{"formula": "Cs4KNiO4", "sg": "P21/c", "case": "temperature: 300", "xc": "Boltzmann equation in r²SCAN+U", "remark": "without scattering by spins", "average lattice thermal conductivity at room temperature (r2SCAN+U) [W/m·K]": 0.42, "smallest principal value of the lattice thermal conductivity tensor at room temperature from the Boltzmann transport equation with r²SCAN+U [W/m·K]": 0.30, "ratio of maximum to minimum directional lattice thermal conductivity at room temperature from the Boltzmann transport equation with r2SCAN+U": 1.80}
{"formula": "MnVO4", "sg": "Cmcm", "case": "temperature: 300", "xc": "Boltzmann equation in r²SCAN+U", "remark": "without scattering by spins", "average lattice thermal conductivity at room temperature (r2SCAN+U) [W/m·K]": 6.45, "smallest principal value of the lattice thermal conductivity tensor at room temperature from the Boltzmann transport equation with r²SCAN+U [W/m·K]": 5.19, "ratio of maximum to minimum directional lattice thermal conductivity at room temperature from the Boltzmann transport equation with r2SCAN+U": 1.37}